Computed values

## rhombohedral Hg3UO6 (space group R-3)
r2SCAN+rVV10 results
volume of the unit cell (hexagonal axes, 30 atoms): 471.6 Å³

## AuBeSb (space group P63mc)
SevenNet-0 (machine-learned potential) results
remark: doubtful: it relaxed to a cell whose proportions differ from the given one's by over 8%
unit-cell volume: 124.8 Å³
number of atoms in the cell: 6

## orthorhombic Nb11Cu (space group Immm)
PBEsol results
unit cell volume: 409.3 Å³
number of atoms in the cell: 24

## triclinic AlPS2Se2 (space group P1)
PBEsol results
volume of the unit cell (Z = 1): 142.6 Å³
volume per atom: 23.76 Å³

## rhombohedral LiScSn2O6 (space group R3)
PBEsol results
cell volume (hexagonal axes): 344.2 Å³
number of atoms in the cell: 30

## orthorhombic HfNb2B4 (space group Immm)
r2SCAN results
volume of the conventional unit cell: 150.5 Å³
number of formula units Z: 2

## rooseveltite (BiAsO4)
r2SCAN results
unit cell volume (24 atoms): 323.5 Å³
volume per atom: 13.48 Å³

## tetragonal Sr3PbO4 (space group I4mm)
rVV10 results
cell volume V: 287.3 Å³
number of atoms in the cell: 16

## tetragonal Pb2CdSnTe4 (space group P4mm)
r2SCAN results
unit cell volume: 261.1 Å³
number of atoms in the cell: 8
volume per atom: 32.64 Å³

## tetragonal BaZnAsF (space group P4/nmm)
r2SCAN results
unit-cell volume (Z = 2): 171.4 Å³
volume per atom: 21.43 Å³

## orthorhombic Y2Ni2Cu (space group Immm)
r2SCAN results
unit cell volume (Z = 2): 177.5 Å³
volume per atom: 17.75 Å³

## orthorhombic MgPb3Se2Te2 (space group Cmmm)
BEEF-vdW results
volume of the conventional unit cell (16 atoms): 503.6 Å³

## hexagonal IrB (space group P-6m2)
SCAN results
unit cell volume (Z = 1): 21.07 Å³

## wurtzite CoO (space group P6_3mc)
r2SCAN+U+rVV10 results
cell volume V: 47.28 Å³
number of formula units Z: 2

## tetragonal Cs2SnCl4Br2 (space group I4/mmm)
HSE06 results
unit cell volume (18 atoms): 635.9 Å³

## NiHfSe4 (space group P21/m)
r2SCAN+rVV10 results
cell volume V (12 atoms): 265.9 Å³